- Sr3La3Sn4 [Amm2], 119Sn nuclear gamma resonance (NGR) spectrum: r²SCAN mean isomer shift δ with respect to CaSnO3 or SnO2 1.89 mm/s
- Ac2ONBr [I-4m2]: r2SCAN+rVV10 nearest-neighbour Ac–N distance 2.44 Å, nearest-neighbour Ac–O distance 2.44 Å, nearest-neighbour Ac–Br distance 3.72 Å
- Tl4Y3UTe8 [R-3m]: r2SCAN+rVV10 formation energy -1.14 eV per atom
- Hf4AuIn [P4/mmm]: r²SCAN mean imaginary dielectric constant ε₂ due to interband transitions at wavelengths of 800 to 2500 nm 31
- ordered Zr0.5Ti0.5Ga3 [P4/mmm]: r²SCAN mean imaginary dielectric constant ε₂ due to interband transitions at wavelengths of 800 to 2500 nm 35
- BaAg(SO4)2 [P-1]: r²SCAN maximum integrated spin magnetization within an atomic sphere 0.50 μ_B
- GdRh4Cd [F-43m]: r²SCAN reflectivity at 450 nm 61 %, reflectivity at 550 nm 63 %, reflectivity at 633 nm 66 %, reflectivity at 650 nm 66 %
- SrLaCu3 [Cmcm]: r²SCAN formation energy -0.11 eV per atom
- Sr2Zr3O8 [C2/m], Li-for-Sr substitution: r2SCAN with HSE06 band edges (remark: further charges may be stable) number of unpaired electrons (q = +1) 0.00, number of unpaired electrons (q = 0) 1, number of unpaired electrons (q = -1) 0.00
- ordered Ga0.5Al0.5P [P-4m2], interstitial H, Δμ at the growth limit of lowest defect ΔHf: r2SCAN with HSE06 band edges formation energy with the Fermi level at midgap 2.20 eV
- ScIn3S6 [R3]: r²SCAN formation energy relative to the convex hull 38 meV atom⁻¹, atomization energy per atom 3.98 eV per atom, crystallographic density Dx 4.38 g/cc
- Sr2RuHgO6 [C2/m], lattice fixed to that of Sr2RuZnO6: MACE-MPA-0 (machine-learned potential) lowest optical-branch frequency at the BZ center (negative for an imaginary mode) -82.09 1/cm